Computed values

Compound & Space group & Theory & Remark & Result \\
\hline
Cs2AsCl5 & I4mm & r²SCAN+rVV10 & - & unit cell volume (Z = 2) 531.8 Å³ \\
Mg3ZnGe2Si2N8 & P1 & PBE & - & unit cell volume 184.5 Å³; number of formula units Z 1 \\
BFO$_4$S & No. 146 & r2SCAN & - & volume of the unit cell (hexagonal axes) 260.6 Å³; number of atoms in the cell 21 \\
Ba$_3$O$_9$Pb$_2$Zr & No. 164 & PW91 & - & unit cell volume 240.8 Å³; number of atoms in the cell 15 \\
Ca$_2$F$_2$Se & No. 69 & r²SCAN+SOC & - & unit cell volume 349.5 Å³; number of atoms in the cell 20; volume per atom 17.48 Å³ \\
LuSb2O4Cl & P4/mmm & r2SCAN & - & cell volume (Z = 1) 122.8 Å³ \\
K$_2$Na$_2$SeTe & No. 99 & mBEEF & - & volume of the conventional unit cell 190.7 Å³; number of formula units Z 1 \\
AgAl & No. 156 & r2SCAN & - & cell volume (Z = 2) 66.20 Å³ \\
GaInN2 & R-3m & SevenNet-l3i5 (machine-learned potential) & - & cell volume (hexagonal axes) 137.1 Å³; number of formula units Z 3 \\
InF$_3$ (indium fluoride) & No. 167 & revTPSS & - & unit cell volume (hexagonal axes) 390.5 Å³; number of formula units Z 6; volume per atom 16.27 Å³ \\
GeHf$_2$SiV$_2$ & No. 99 & r2SCAN & - & conventional cell volume 96.68 Å³; number of formula units Z 1 \\
CdAu2Sn & Pm & r2SCAN & - & cell volume 83.83 Å³; number of formula units Z 1 \\
CoNb$_{15}$ & No. 65 & PBEsol & - & unit cell volume (Z = 2) 544.1 Å³ \\
Ti3C2P & P63/mmc & r2SCAN & - & unit cell volume (Z = 2) 141.0 Å³ \\
BrI$_2$Li$_2$Rb & No. 44 & r2SCAN & - & unit cell volume (12 atoms) 431.4 Å³ \\
CoW$_7$ & No. 12 & EAM (force field) & not the ground state & cell volume V 249.3 Å³; number of atoms in the cell 16 \\
CuInSn & No. 38 & PBEsol & - & unit cell volume 121.4 Å³; number of formula units Z 2; volume per atom 20.24 Å³ \\
LaAuO3 & R-3c & AM05 & - & unit-cell volume (hexagonal axes, 30 atoms) 409.6 Å³ \\
Ag$_2$Al$_2$La & No. 129 & PET-MAD-S 1.6 (machine-learned potential) & - & unit cell volume 210.9 Å³; number of formula units Z 2 \\
O$_{18}$SrV$_{13}$ & No. 1 & r²SCAN+U & - & unit-cell volume (32 atoms) 338.6 Å³ \\
Cs$_5$F$_{11}$Ni$_2$Rb$_2$ & No. 139 & r2SCAN & - & unit-cell volume 809.6 Å³; number of atoms in the cell 40; volume per atom 20.24 Å³ \\
Ca2Zn3S4Se & I-4m2 & AM05 & - & volume of the conventional unit cell 477.8 Å³; number of formula units Z 2; volume per atom 23.89 Å³ \\
Lu2MgTe4 & Fd-3m & r2SCAN & - & conventional cell volume (Z = 8) 1900 Å³ \\
ordered Si$_{0.5}$Ge$_{0.5}$S & No. 8 & LDA & - & cell volume (8 atoms) 173.8 Å³ \\
CsO$_{24}$Ti$_4$TlV$_6$ & No. 4 & r²SCAN+U & - & volume of the unit cell 1119 Å³; number of atoms in the cell 72 \\
Rb$_3$Sn$_4$ & No. 71 & r2SCAN & - & volume of the conventional unit cell (14 atoms) 601.2 Å³ \\
Nb$_2$S$_4$Ti & No. 12 & r2SCAN & - & unit cell volume 247.1 Å³; number of atoms in the cell 14 \\
L12 Rh$_3$Ta & - & PBEsol & - & cell volume (Z = 1) 56.89 Å³; volume per atom 14.22 Å³ \\
Ag$_2$In$_3$Sc$_3$ & No. 189 & r2SCAN & - & unit-cell volume (Z = 1) 171.0 Å³; volume per atom 21.38 Å³ \\
BaMg$_2$Sb$_2$ & No. 139 & PET-OMat-S (machine-learned potential) & - & unit cell volume 313.7 Å³; number of formula units Z 2 \\
Rh2Si2Se & P-3m1 & r²SCAN+rVV10 & - & unit cell volume (5 atoms) 80.85 Å³; volume per atom 16.17 Å³ \\
C$_2$H$_9$N$_4$O$_4$Sb & No. 9 & SevenNet-0+D3(BJ) (machine-learned potential) & - & cell volume (Z = 4) 745.6 Å³ \\